DFT results

We ran DFT-r2SCAN on Li5YO4 (P2/m) and found that its formation energy is -2.42 eV per atom.
When BaAuAs (P-6m2) is calculated with r2SCAN+rVV10, the modulus of rigidity is 34.7 GPa, the E-modulus is 87.5 GPa, the Poisson's ratio ν is 0.26, the ρ_calc is 8.37 g/cm^3, the bulk modulus −V(∂P/∂V) is 59.4 GPa and the universal anisotropy is 0.29.
We ran r2SCAN+rVV10 on Sr2PdBi2 (C2/m) and found that its Im ε_inter at ħω = 3 eV is 10 and its Im ε_inter at ħω = 5 eV is 6.7.
We ran r2SCAN+U on Mo3(PO4)4 (P2_1/c) and found that its spontaneous magnetization is 0.23 T.
When La2Pt4Sb3As (P-4m2) is calculated with DFT-r2SCAN, the ρ_calc is 11.2 g/cm^3.
We ran DFT-r2SCAN on HfSb (P2_13) and found that its 450 nm reflectance is 46 %, its 550 nm reflectance is 46 %, its 633 nm reflectance is 48 % and its 650 nm reflectance is 48 %.
We ran DFT-PBEsol on Co8Ir (I4/mmm) and found that its plasma frequency of the majority-spin carriers is 4.4 eV, its λ (majority spin) is 0.18, its majority-spin transport electron-phonon coupling constant is 0.18, its Drude plasma energy ħω_p in the minority-spin channel is 4.0 eV, its Fermi-level DOS of minority-spin electrons is 0.99 per eV per atom and its spin-resolved e-ph coupling parameter λ (minority spin) is 0.83.
When InS (P-6m2) is calculated with r2SCAN+rVV10 and r2SCAN, the ν of the strongest IR band is 256 cm^-1, the infrared intensity IIR of the strongest IR-active phonon is 441 km/mol, the IR intensity summed over all modes is 521 km/mol and the highest polar LO phonon frequency is 316 cm^-1.
When the HfB12(111) surface (Fm-3m) (terminated by 3 B, with Hf beneath) is calculated with DFT-r2SCAN, the work function φ is 5.34 eV.
When V2Cu3Sb4 (P6_3/mmc) is calculated with PBEsol+DMFT at 600 K with a fixed double counting, the percentage of magnetic-ion-derived states at the poorer edge of the DMFT gap Eg, reported as 0 if Eg is zero or set by a wide band is 0.00 %.
We ran r2SCAN with HSE06 band edges on La on Sr's site in Sr2BiV3O11 (P-1) (site 2i at 0.15 0.25 0.48, in the growth that favours it most) (remark: further charges may be stable) and found that its E_form (EF at midgap) is -0.51 eV.
When Nb2AlB6 (P6/mmm) is calculated with DFT-r2SCAN, the EFG Vzz (Nb) is 4.03 ×10²¹ V/m², the EFG asymmetry (Nb) is 0.00, the absolute value of eQV_zz/h at the niobium nucleus is 31.2 MHz, the maximum niobium nuclear quadrupole resonance (NQR) frequency is 5.20 MHz, the EFG Vzz (Al) is 0.80 ×10²¹ V/m² and the EFG asymmetry (Al) is 0.00.
We ran r2SCAN+U on AgNi2F6 (P-1) and found that its energy above the convex hull is 75 meV atom⁻¹ and its ρ_calc is 4.95 g/cm^3.
We ran DFT-r2SCAN on Ca6Sn2NH (Fm-3m) and found that its calculated direct gap Eg,dir with spin-orbit coupling included is 0.63 eV.
We ran DFT-r2SCAN on the WC-type MoC(11-20) surface and found that its work function φ is 4.22 eV. When MoC (phase not stated) is measured, the work function is 3.8 eV.
We ran DFT-r2SCAN on Y4Hf3Zr3O18 (Cm) and found that its calculated band gap Eg is 3.43 eV.
We ran r2SCAN+rVV10 on P3121 GeO2(10-10) on P63/mmc ScAl3C3(0001) and found that its minimum interfacial distance is 1.92 Å.
When ZnGa2S4 (P-42m) is calculated with DFT-r2SCAN, the calculated band gap Eg is 2.54 eV.
We ran DFT-r2SCAN on W2RhPt6 (C2/m) and found that its product of resistivity and electron mean free path along the least favourable axis is 18.4 ×10⁻¹⁶ Ω m².
We ran r2SCAN+rVV10 on CsTmS2 (R-3m) (at T = 600 K) and found that its cubic anharmonic force as a percentage of the harmonic force at classical thermal displacements is 28, its percentage contribution of four-phonon processes to the scattering of heat-carrying phonons is 21 and its Wigner coherence term as a percentage of total κL is 5.
We ran PBEsol+DMFT on RbCrSe2 (R3m) and found that its calculated band gap Eg is 1.33 eV.
We ran DFT-r2SCAN on YScO3 (Ibca) and found that its root-mean-square displacement of Y along one axis at 298 K is 0.061 Å, its root-mean-square displacement of Sc along one axis at 298 K is 0.065 Å and its root-mean-square displacement of O along one axis at 298 K is 0.073 Å.
We ran r2SCAN+U shifted to the HSE06 gap on MnTi2O4 (I41/a) and found that its n(0) is 2.17, its clamped-ion dielectric permittivity ε(∞) is 4.71, its n at 589 nm is 2.43, its optical birefringence (λ → ∞) is 0.004, its birefringence at a wavelength of 589 nm is 0.027 and its optical absorption edge at 1 μm⁻¹ (direct transitions only) is 2.03 eV.
When CaCo (R-3m) is calculated with r2SCAN+rVV10, the EFG Vzz (Ca) is -0.72 ×10²¹ V/m², the EFG asymmetry (Ca) is 0.00, the absolute value of eQV_zz/h at the calcium nucleus is 0.710 MHz, the maximum calcium nuclear quadrupole resonance (NQR) frequency is 0.152 MHz, the EFG Vzz (Co) is 0.43 ×10²¹ V/m² and the EFG asymmetry (Co) is 0.00.